hybrid DFT (HSE06) predicts that GdNi(SO4)(OH)3 [Pnma, no. 62] has an ε_∞ of 2.91, an index of refraction of 1.70, a birefringence of 0.022, a below-gap reflectance of 0.068 and an electronic polarisability of 12.3 Å³ per formula unit.
DFT (r2SCAN) predicts that SrRuTeO6 [P312, no. 149] (calculated at 600 K) has a median mean free path Λ of thermal energy carriers of 12 nm, a median group velocity of heat-carrying phonons of 2.8 km/s and a median phonon lifetime (heat-carrying modes) of 4.0 ps.
r2SCAN+rVV10 gives Fm-3m LaBi(100) on P-3m1 La2O3(0001) a minimum distance across the interface d_min of 2.23 Å and an interfacial dipole of 0.65 eV.
hybrid DFT (HSE06) gives TiTaSi [P4/nmm] a frequency of the lowest Γ-point optical mode (negative values denote imaginary frequencies) of 139.0 cm^-1.
HSE06 with spin-orbit coupling predicts that As3Te2S [P-3m1, no. 164] has a HSE06+SOC band gap of 0.13 eV and a signed inversion gap at the HSE06 level (positive if normal, negative if inverted) of -0.18 eV.
r2SCAN+rVV10 gives La6MgTe8 [Fm-3m] a mean atoms-in-molecules (AIM) charge on La of 1.58 e, a mean atoms-in-molecules (AIM) charge on Mg of 1.65 e and a mean atoms-in-molecules (AIM) charge on Te of -1.39 e.
DFT (r2SCAN) predicts that La2AgAuGe2 [P-6m2, no. 187] has a ΔH_f of -0.8 eV/atom.
DFT (r2SCAN) predicts that Hf3ZnN [C2/m, no. 12] has a bulk resistivity times mean free path along the axis where the product is largest of 50.5 ×10⁻¹⁶ Ω m².
hybrid DFT (HSE06) predicts that MgCoFe4O8 [R3m, no. 160] has a highest Fe on-site moment magnitude within atom-centered spheres of 3.99 μB, a highest Co on-site moment magnitude within atom-centered spheres of 2.44 μB and a highest O on-site moment magnitude within atom-centered spheres of 0.29 μB.
DFT-PBEsol gives Mg2Ni [I4/mcm, no. 140] (remark: without LO-TO splitting) a highest optical phonon frequency at Γ of 290 cm^-1.
DFT (r2SCAN) gives Yb2CdPb [Fm-3m, no. 225] a reflectance at 450 nm of 62 %, a reflectance at 550 nm of 54 %, a reflectance at 633 nm of 56 % and a reflectance at 650 nm of 58 %.
DFT (r2SCAN) predicts that M-yttrium tantalate [C2/c, no. 15] (at 3 GPa) has a frequency of the lowest Γ-point optical mode (negative values denote imaginary frequencies) of 118.2 cm^-1.
hybrid DFT (HSE06) predicts that CoAuSe2 [R-3m, no. 166] has an ε_∞ of 11.2, an index of refraction of 3.34, a birefringence of 0.032, a below-gap reflectance of 0.291 and an electronic polarisability of 14.5 Å³ per formula unit.
DFT (r2SCAN) gives Sr2Ag7Ga [P-4m2, no. 115] a bulk modulus B of 57 GPa.
DFT (r2SCAN) predicts that the 119Sn Mössbauer spectrum of Cs2SnGe3O9 [P63/m] has a δ(Sn) relative to CaSnO3 or SnO2 of -0.14 mm/s, a Sn quadrupole splitting of 0.21 mm/s, a V_zz at the Sn nucleus of -2.48 ×10²¹ V/m² and an EFG asymmetry parameter η at the Sn site of 0.00.
DFT (r2SCAN) gives Rh3PdSn2 [Cmmm, no. 65] a bandgap calculated with spin–orbit coupling (SOC) of 0.00 eV.
r2SCAN+U shifted to the HSE06 gap predicts that MnCrGeO6 [P4_2nm, no. 102] has a n(0) of 2.57, an ε_∞ of 6.62, a refractive index at a wavelength of 589 nm of 2.94, a long-wavelength birefringence of 0.094, a birefringence at 589 nm of 0.124 and a direct optical absorption onset E_onset at 1 μm⁻¹ of 2.29 eV.
DFT-PBEsol predicts that W2CrFe [Fm-3m, no. 225] (using the Ta2CrFe cell parameters) has a frequency of the lowest Γ-point optical mode (negative values denote imaginary frequencies) of 146.4 cm^-1.
DFT (r2SCAN) gives SrAu3In4 [P4/mmm, no. 123] a G of 22.5 GPa, a Young modulus of 61.0 GPa, a Poisson ratio of 0.35, a volumetric mass density of 9.68 g/cm³, a bulk modulus of 69.6 GPa and an A^U of 0.16.
TPSS predicts that CdSnGe2P4 [I-4] has a mean density of states in a window of roughly ±0.2 eV centred on E_F of 0.311 states/eV per atom.
EAM (force field) gives FePt2Ni2 [R3m, no. 160] a mean atomic volume of 12 Å³/atom.
DD-r2SCANH with spin-orbit coupling gives ordered Mg0.2Zn0.8O [Cmc2_1, no. 36] a calculated band gap of 4.1 eV. Experimentally, Mg0.2Zn0.8O (alloy, wurtzite, P63mc) has an optical gap of 3.75 eV (film, 300 K, nominal composition, Mg fraction 0.1725 by EDX, Tauc plot of absorption).
DFT (r2SCAN) gives ScMg4Rh5 [P4/mmm, no. 123] a bare Drude plasma energy of 6.13 eV, a lowest principal unscreened plasma frequency of 5.52 eV, a lowest plasmon frequency of 14.43 eV, a plasmonic figure of merit −ε′/ε″ at 633 nm of 0.37, a solar absorptivity of the opaque material of 34 % and a T_vis of a 10 nm film of 34 %.
r2SCAN+rVV10 gives CsTl2Bi2Cl9 [P-3m1] a barycentre of the filled part of the Bi 6s band referenced to the valence band edge E_v of -9.19 eV, a n(Bi 6p) per atom summed over filled states of 1.9, a n(Cl 3p) per atom summed over filled states of 5.5 and a barycentre of the filled part of the Cl 3p band referenced to the valence band edge E_v of -2.13 eV.